1. LuIrH6 [R-3m]: DFT (PBE) crystal density 9.33 g/cm³, signed distance to the hull of all other phases (positive above) -16 meV atom⁻¹, cohesive energy 3.45 eV per atom
2. F6 Mn1 Zn1 [R-3]: DFT (PBE) crystal density 3.81 g/cm³, signed distance to the hull of all other phases (positive above) -63 meV atom⁻¹, cohesive energy 3.83 eV per atom
3. HfZr2O2 [Amm2]: DFT (r2SCAN) crystal density 8.69 g/cm³, cohesive energy 6.97 eV per atom, DOS(EF) 0.094 per eV per atom
4. F7 Li1 Mg1 V1 [P1]: r²SCAN+U crystal density 3.26 g/cm³, signed distance to the hull of all other phases (positive above) 29 meV atom⁻¹
5. Cs2MnO3 [Cmcm]: r²SCAN+U crystal density 5.32 g/cm³
6. O8 U3 [Cmmm]: r²SCAN+U crystal density 8.28 g/cm³, signed distance to the hull of all other phases (positive above) 6 meV atom⁻¹ [measured: O8 U3 (Amm2): density 8.38 g/cm³]
7. AgSbS2 [P21/m]: r²SCAN+rVV10 crystal density 5.55 g/cm³, cohesive energy 3.24 eV per atom [measured: AgSbS2 (miargyrite, C2/c): density 5.19 g/cm³]
8. Al2 Au1 Ca1 [Cmcm]: DFT (r2SCAN) crystal density 6.02 g/cm³, signed distance to the hull of all other phases (positive above) -1 meV atom⁻¹, DOS(EF) 0.30 per eV per atom
9. triclinic Mg2B2O5: DFT (r2SCAN) crystal density 2.92 g/cm³, signed distance to the hull of all other phases (positive above) -17 meV atom⁻¹, cohesive energy 6.18 eV per atom [measured: density 2.92 g/cm³ (triclinic)]
10. spinel NiFe2O4 [Fd-3m]: r²SCAN+U crystal density 5.17 g/cm³, signed distance to the hull of all other phases (positive above) 121 meV atom⁻¹ [measured: density 5.37 g/cm³ (spinel, X-ray density)]
11. Al1 Sc2 Si2 [I4/mmm]: DFT (PBE) crystal density 2.83 g/cm³, signed distance to the hull of all other phases (positive above) 426 meV atom⁻¹, cohesive energy 4.44 eV per atom, DOS(EF) 0.62 per eV per atom
12. Ac1 Si3 [P63/mmc]: DFT (r2SCAN) crystal density 6.05 g/cm³, signed distance to the hull of all other phases (positive above) 123 meV atom⁻¹, cohesive energy 4.71 eV per atom, DOS(EF) 0.41 per eV per atom
13. Al1 Mg2 Pd1 [P63/mmc]: DFT (PBEsol) crystal density 4.24 g/cm³, DOS(EF) 0.31 per eV per atom
14. Mn3 Rb2 Se4 [Ibam]: DFT (r2SCAN) crystal density 4.31 g/cm³, signed distance to the hull of all other phases (positive above) -77 meV atom⁻¹, cohesive energy 3.58 eV per atom
15. Sb2 Ti3 Zn1 [P-4m2]: DFT (r2SCAN) crystal density 6.73 g/cm³, signed distance to the hull of all other phases (positive above) 145 meV atom⁻¹, cohesive energy 3.82 eV per atom, DOS(EF) 0.72 per eV per atom
16. F2 H7 Li3 Sr3 [P4/mmm]: DFT (r2SCAN) crystal density 3.31 g/cm³, signed distance to the hull of all other phases (positive above) 19 meV atom⁻¹, cohesive energy 3.18 eV per atom
17. CaNi4As2 [P42/mnm]: r²SCAN+rVV10 crystal density 7.31 g/cm³, cohesive energy 4.54 eV per atom, DOS(EF) 0.69 per eV per atom
18. fluorite-type YH2: DFT (PBE) crystal density 4.28 g/cm³, signed distance to the hull of all other phases (positive above) -26 meV atom⁻¹, cohesive energy 3.62 eV per atom, DOS(EF) 0.23 per eV per atom [measured: density 4.3 g/cm³]
19. paraelastic Pb3(PO4)2: DFT (PBE) crystal density 7.28 g/cm³, signed distance to the hull of all other phases (positive above) 36 meV atom⁻¹, cohesive energy 4.99 eV per atom [measured: Pb3(PO4)2 (C2/c): density 7.45 g/cm³]
20. As2 Na1 Pb1 Rb2 [Ibam]: DFT (r2SCAN) crystal density 4.58 g/cm³, signed distance to the hull of all other phases (positive above) 2 meV atom⁻¹, cohesive energy 2.35 eV per atom, DOS(EF) 0.29 per eV per atom
21. Fe2 Li1 N1 O2 [Cmc21]: DFT (PBE) crystal density 3.98 g/cm³, signed distance to the hull of all other phases (positive above) 200 meV atom⁻¹, cohesive energy 4.78 eV per atom
22. Al3 O7 V1 [R3]: DFT (r2SCAN) crystal density 3.50 g/cm³, cohesive energy 6.22 eV per atom
23. Ru2NbGa [I4/mmm]: DFT (r2SCAN) crystal density 10.39 g/cm³, signed distance to the hull of all other phases (positive above) 19 meV atom⁻¹, cohesive energy 6.03 eV per atom, DOS(EF) 0.02 per eV per atom
24. Mg11NiCu8Sn10 [R3m], no spin: DFT (r2SCAN) crystal density 5.56 g/cm³, cohesive energy 3.08 eV per atom, DOS(EF) 0.326 per eV per atom